| crystal | symmetry | functional | remark | intrinsic Seebeck coefficient at 600 K with DOS scattering [μV K⁻¹] | intrinsic Seebeck coefficient at 900 K with DOS scattering [μV K⁻¹] |
|---|---|---|---|---|---|
| Ti3Pt4Sb4 | I-42m | r²SCAN + spin-orbit coupling | The undoped crystal's own electrons and holes change the coefficient by 10 μV/K or more up to 10¹⁹ per cm³ at 900 K, and the second set's often at heavier doping and lower temperature too. Those values hang on the gap, and on giving electrons and holes the same relaxation time. HSE06 gives these bands a gap of 1.37 eV | -433 | -228 |